GGA-PBEsol gives trigonal Ga2BP3 (P3m1) an entropy at 298.15 K of 129.60 J/(mol K). r²SCAN gives monoclinic Ta2Nb4C3S3 (C2/c) an energy above hull of 62 meV/atom, a cohesive energy of 7.02 eV/atom, a states at Fermi level of 0.43 per eV per atom, an unenhanced Sommerfeld coefficient of 12.1 mJ/(mol K²), a density of 8.70 g/cm³ and a formation energy with spin-orbit coupling of -0.905 eV/atom. r²SCAN gives orthorhombic LuNiAl2 (Cmcm) a vibrational entropy (50 K) of 9.6 J/(mol K), a vibrational entropy (100 K) of 34.0 J/(mol K), a vibrational entropy (200 K) of 80.8 J/(mol K), a vibrational entropy (298 K) of 115.2 J/(mol K), a vibrational entropy (600 K) of 181.6 J/(mol K) and a vibrational entropy (1000 K) of 231.6 J/(mol K). r²SCAN gives TiMnPt2Ga2 (P-3m1) an energy above hull of 18 meV/atom, a cohesive energy of 4.92 eV/atom, a states at Fermi level of 0.40 per eV per atom, an unenhanced Sommerfeld coefficient of 5.58 mJ/(mol K²), a density of 11.59 g/cm³ and a formation energy with spin-orbit coupling of -0.751 eV/atom. GGA-PBEsol predicts that tetragonal platinum (Pt) (I4/mmm) has a mean linear thermal expansion coefficient at 300 K of 7.569 10⁻⁶/K, a thermal expansion coefficient across the c axis at 300 K of 5.417 10⁻⁶/K, a thermal expansion coefficient along the c axis at 300 K of 11.87 10⁻⁶/K, a mean Grüneisen parameter at 300 K of 2.330, a heat capacity at constant pressure at 300 K of 25.27 J/(mol K) and an entropy at 298.15 K of 40.05 J/(mol K). In experiments on Pt (Fm-3m), the linear thermal expansion coefficient is 9.2 10⁻⁶/K (annealed), the Grüneisen parameter is 2.63 and the heat capacity is 26.1 J/(mol K) (at STP). In experiments on Pt (fcc, Fm-3m), the linear thermal expansion coefficient is 8.9 10⁻⁶/K (293 to 313 K), the linear thermal expansion coefficient is 8.8 10⁻⁶/K (298 K) and the standard entropy is 41.63 J/(mol K) (298 K). r²SCAN predicts that orthorhombic Ag8GaAl4 (Amm2) has an energy above hull of 21 meV/atom, a cohesive energy of 3.12 eV/atom, a states at Fermi level of 0.26 per eV per atom, an unenhanced Sommerfeld coefficient of 8.1 mJ/(mol K²) and a density of 7.96 g/cm³. r²SCAN predicts that trigonal Ba3MgSb2O9 (P-3m1) has an isochoric heat capacity (50 K) of 52 J/(mol K), an isochoric heat capacity (100 K) of 144 J/(mol K), an isochoric heat capacity (200 K) of 253 J/(mol K), an isochoric heat capacity (298 K) of 303 J/(mol K), an isochoric heat capacity (600 K) of 352 J/(mol K) and an isochoric heat capacity (1000 K) of 366 J/(mol K). r²SCAN predicts that 2H-copper scandium oxide (CuScO2) (P63/mmc) has an isochoric heat capacity (50 K) of 16.0 J/(mol K), an isochoric heat capacity (100 K) of 34.4 J/(mol K), an isochoric heat capacity (200 K) of 62.8 J/(mol K), an isochoric heat capacity (298 K) of 78.0 J/(mol K), an isochoric heat capacity (600 K) of 93.2 J/(mol K) and an isochoric heat capacity (1000 K) of 97.2 J/(mol K). GGA-PBEsol gives marcasite iron disulfide (FeS2) (pressurized to 8 GPa) a lowest optical phonon at the zone centre (negative if imaginary) of 216.2 cm⁻¹, a mean linear thermal expansion coefficient at 300 K of 5.634 10⁻⁶/K, a mean Grüneisen parameter at 300 K of 1.367, a heat capacity at constant pressure at 300 K of 59.10 J/(mol K) and an entropy at 298.15 K of 47.10 J/(mol K). When FeS2 (Pa-3) at ambient pressure is measured, the linear thermal expansion coefficient is 8.9 10⁻⁶/K (320 K) and the Grüneisen parameter is 1.47 (derived from expansion, compressibility and heat capacity). When FeS2 (marcasite, Pnnm) at ambient pressure is measured, the heat capacity is 62 J/(mol K) and the standard entropy is 53.9 J/(mol K) (298.15 K). PBEsol+DMFT gives orthorhombic TiTa3Si2 (Fmm2) ((001) plane strained biaxially by +1.5%) an electronic heat capacity coefficient γ of 9.570 mJ/(mol K²). r²SCAN gives hexagonal RhZn15 (P-6m2) an energy above hull of 18 meV/atom, a cohesive energy of 1.83 eV/atom, a states at Fermi level of 0.20 per eV per atom, an unenhanced Sommerfeld coefficient of 7.5 mJ/(mol K²) and a density of 8.10 g/cm³. r²SCAN predicts that rhombohedral Y2Cu16Zn (R3m) has an energy above hull of 10 meV/atom, a cohesive energy of 3.92 eV/atom, a states at Fermi level of 0.44 per eV per atom, an unenhanced Sommerfeld coefficient of 19.8 mJ/(mol K²) and a density of 8.15 g/cm³. r²SCAN gives cubic palladium triphosphide (PdP3) (Im-3) a vibrational entropy (50 K) of 4.8 J/(mol K), a vibrational entropy (100 K) of 22.4 J/(mol K), a vibrational entropy (200 K) of 62.4 J/(mol K), a vibrational entropy (298 K) of 94.4 J/(mol K), a vibrational entropy (600 K) of 158.8 J/(mol K) and a vibrational entropy (1000 K) of 208.8 J/(mol K). r²SCAN predicts that hexagonal Y10Ge3Sb3 (P-62m) has an energy above hull of 28 meV/atom, a cohesive energy of 4.77 eV/atom, a states at Fermi level of 0.62 per eV per atom, an unenhanced Sommerfeld coefficient of 23.5 mJ/(mol K²), a density of 5.78 g/cm³ and a formation energy with spin-orbit coupling of -0.995 eV/atom. PBEsol+DMFT gives L12 VPt3 an electronic heat capacity coefficient γ of 43.76 mJ/(mol K²). r²SCAN gives trigonal ordered ScMg0.5Zn1.5 (P-3m1) an energy above hull of 6 meV/atom, a cohesive energy of 2.71 eV/atom, a states at Fermi level of 0.54 per eV per atom, an unenhanced Sommerfeld coefficient of 3.81 mJ/(mol K²) and a density of 4.81 g/cm³.